* AuBaGaPd (R3m): optPBE-vdW cell volume (hexagonal axes) 303.6 Å³, number of atoms in the cell 12
* L12 Rh₃Ti: PBE+SOC unit cell volume 56.85 Å³, number of atoms in the cell 4
* MnOsAl (P3m1): r2SCAN meta-GGA conventional cell volume 81.24 Å³, number of formula units Z 2
* Al₂Be₂O₅ (C222₁): r2SCAN meta-GGA volume of the conventional unit cell 286.2 Å³, number of formula units Z 4
* Cr₂O₆Pd (P4₂/mnm): DFT (PBE) cell volume V 179.8 Å³, number of atoms in the cell 18
* CSi₅₃ (F-43m): HSE06 hybrid DFT conventional cell volume 4255 Å³, number of atoms in the cell 216
* C₂H₃P (Cmc2₁): vdW-DF-cx unit cell volume (Z = 4) 319.7 Å³, volume per atom 13.32 Å³
* AgAl₃Te₅ (P2₁): r2SCAN meta-GGA unit-cell volume (Z = 2) 567.5 Å³
* GeIn₂Te₆ (C2/c): SevenNet-0 (machine-learned potential) unit-cell volume (36 atoms) 1548 Å³
* Br₄SeW (I4): r2SCAN+rVV10 cell volume V (12 atoms) 375.2 Å³, volume per atom 31.27 Å³
* HISSr (P6₃mc): HSE06+D3 volume of the unit cell (Z = 2) 225.4 Å³
* Ba₅C₂CuO₂ (Pm): r2SCAN meta-GGA cell volume V (Z = 6) 1745 Å³, volume per atom 29.09 Å³
* As₂BeGa₂Te₂Zn (P222₁): r2SCAN meta-GGA unit cell volume (32 atoms) 772.5 Å³
* GaLiO₂ (P4/nmm): r2SCAN meta-GGA unit cell volume (8 atoms) 76.40 Å³
* BInN₄Sc₂ (P2/m): DFT (PBE) unit cell volume (Z = 1) 106.3 Å³, volume per atom 13.28 Å³
* NASICON-type AgO₁₂P₃Zr₂: r2SCAN meta-GGA unit cell volume (hexagonal axes, Z = 6) 1556 Å³